orthorhombic GaBiO$_{3}$ [Pcca, #54], (010) facet; r2SCAN+rVV10 (remark: about 1.7 eV more on a face of like energy); surface electron affinity χ from a semilocal functional 2.56 eV; surface ionization potential (semilocal DFT) 4.89 eV
orthorhombic lithium indium disulfide, (010) facet; r2SCAN+rVV10; surface electron affinity χ from a semilocal functional 3.96 eV; surface ionization potential (semilocal DFT) 6.71 eV